Computed values

CrAgSe₂ (space group No. 166) | r2SCAN | unit cell volume (hexagonal axes) 238.7 Å³ | number of atoms in the cell 12